First-principles data

Q: What does r2SCAN give for langasite-type TaAl3Sr3Si2O14?
A: The percent change of axes for 1 percent of volume (a) is 0.39 and the percent change of axes for 1 percent of volume (c) is 0.23.

Q: What does r2SCAN give for La3B2N4 [Immm]?
A: The percent change of axes for 1 percent of volume (a) is 0.45, the percent change of axes for 1 percent of volume (b) is 0.27 and the percent change of axes for 1 percent of volume (c) is 0.28.

Q: What does r2SCAN give for V2SnO6 [P-31m] (remark: In frozen waves, with the same functional and other k-points, the mode nearest to the one at 206 cm⁻¹ lies at 191, so that frequency is doubtful)?
A: The percent change of axes for 1 percent of volume (a) is 0.29 and the percent change of axes for 1 percent of volume (c) is 0.41.

Task: estimate the r2SCAN result for Zn3WN4 [Pmn21].
Answer: percent change of axes for 1 percent of volume (a) 0.33, percent change of axes for 1 percent of volume (b) 0.34 and percent change of axes for 1 percent of volume (c) 0.32

Task: estimate the r2SCAN result for LaNb3O9 [P21/m].
Answer: percent change of axes for 1 percent of volume (a) 0.27, percent change of axes for 1 percent of volume (b) 0.29 and percent change of axes for 1 percent of volume (c) 0.44

Task: estimate the r2SCAN result for Y5Ge3C [P63/mcm].
Answer: percent change of axes for 1 percent of volume (a) 0.28 and percent change of axes for 1 percent of volume (c) 0.43

Q: What does r2SCAN+rVV10 give for Sn7Te10 [R-3m]?
A: The percent change of axes for 1 percent of volume (a) is 0.15 and the percent change of axes for 1 percent of volume (c) is 0.69.

Q: What does r2SCAN give for NbIr [P4/mmm]?
A: The percent change of axes for 1 percent of volume (a) is 0.37 and the percent change of axes for 1 percent of volume (c) is 0.26.

Q: What does r2SCAN give for RuAgO3 [R-3]?
A: The percent change of axes for 1 percent of volume (a) is 0.14 and the percent change of axes for 1 percent of volume (c) is 0.72.

Task: estimate the r2SCAN result for Sn7Cu2Ca6 [C2/m].
Answer: percent change of axes for 1 percent of volume (a) 0.35, percent change of axes for 1 percent of volume (b) 0.37 and percent change of axes for 1 percent of volume (c) 0.28

Q: What does r2SCAN give for ScY2SbO7 [Imma]?
A: The percent change of axes for 1 percent of volume (a) is 0.38, the percent change of axes for 1 percent of volume (b) is 0.29 and the percent change of axes for 1 percent of volume (c) is 0.33.

Task: estimate the r2SCAN+rVV10 result for ordered Sb2Se1.5S1.5 [Pmc21].
Answer: percent change of axes for 1 percent of volume (a) 0.07, percent change of axes for 1 percent of volume (b) 0.34 and percent change of axes for 1 percent of volume (c) 0.59

Task: estimate the r2SCAN result for AgCu2F6 [C2/m].
Answer: percent change of axes for 1 percent of volume (a) 0.00, percent change of axes for 1 percent of volume (b) 0.17 and percent change of axes for 1 percent of volume (c) 0.82

Task: estimate the r2SCAN result for La4N2Se2S [C2/m].
Answer: percent change of axes for 1 percent of volume (a) 0.40, percent change of axes for 1 percent of volume (b) 0.27 and percent change of axes for 1 percent of volume (c) 0.31

Q: What does r2SCAN give for CuGeO3 (copper metagermanate) [P21/c]?
A: The percent change of axes for 1 percent of volume (a) is 0.43, the percent change of axes for 1 percent of volume (b) is 0.34 and the percent change of axes for 1 percent of volume (c) is 0.24.

Task: estimate the r2SCAN result for AlBaGeF [P4/nmm].
Answer: percent change of axes for 1 percent of volume (a) 0.28 and percent change of axes for 1 percent of volume (c) 0.44